Compound, Symmetry, Functional, "Wavenumber of the largest imaginary mode at the r²SCAN+U level (written as negative, 0 if absent) [cm^-1]", Maximum phonon frequency (r2SCAN+U) [cm^-1], ⟨ω_ph⟩ (r2SCAN+U) [cm^-1], "Ratio of upper to lower edge of the lowest phonon band gap (r2SCAN+U, 1 if no gap)", Vibrational zero-point energy at the r2SCAN+U level [meV per atom], "S_vib (298 K, r2SCAN+U) [J/(mol K)]", measured
Mg3MnO4, R-3m, "harmonic phonons (r²SCAN+U, with PBEsol+U's Born charges)", 0, 692, 365, 1, 67.8, 126.4, -
titanium(II) oxide (TiO), P6_3/mmc, "harmonic phonons (r²SCAN+U, with PBEsol+U's Born charges)", 0, 660, 352, 1, 65.5, 32.0, TiO (α): standard entropy 35 J/(mol K) (298 K)
hexagonal FeInO3, P63/mmc, "harmonic phonons (r²SCAN+U, with PBEsol+U's Born charges)", 0, 661, 346, 1, 64.4, 95.0, -
K2FeGeO4, I-4, "harmonic phonons (r²SCAN+U, with PBEsol+U's Born charges)", 0, 778, 301, 1.05, 55.9, 202.4, -